DFT results

At the PBEsol+DMFT level, TiHf2S2Se4 (space group P3m1) (-1.5% isotropic strain within the (0001) plane) shows an electronic specific-heat coefficient γ of 1.881 mJ/(mol K²).